With r2SCAN meta-GGA, we obtain for titanium manganese antimonide (Ti2Mn3Sb2) (R3m) a Fermi-level density of states g(E_F) in the presence of SOC of 0.56 per eV per atom.
Calculations on Na3MnSb2Se6 (C2/m) with r2SCAN meta-GGA yield a Fermi-level density of states g(E_F) in the presence of SOC of 0.48 per eV per atom.
With r2SCAN meta-GGA, we obtain for intermetallic Ba2Pt6GaAl (R-3m) a Fermi-level density of states g(E_F) in the presence of SOC of 0.18 per eV per atom.
With r2SCAN+rVV10, we obtain for intermetallic La5YBi6 (C2/m) a Fermi-level density of states g(E_F) in the presence of SOC of 0.17 per eV per atom.
With r2SCAN+rVV10, we obtain for niobium nickel telluride (NbNiTe5) (Cmcm) a Fermi-level density of states g(E_F) in the presence of SOC of 0.29 per eV per atom.
With r2SCAN meta-GGA, we obtain for intermetallic AgAu5Zn3 (P6_3/mcm) a Fermi-level density of states g(E_F) in the presence of SOC of 0.27 per eV per atom.
Calculations on Y2Cu2Au (P4/mbm) with r2SCAN meta-GGA yield a Fermi-level density of states g(E_F) in the presence of SOC of 0.74 per eV per atom.
With r2SCAN meta-GGA, we obtain for palladium telluride (Pd13Te2) (P-1) a Fermi-level density of states g(E_F) in the presence of SOC of 0.67 per eV per atom.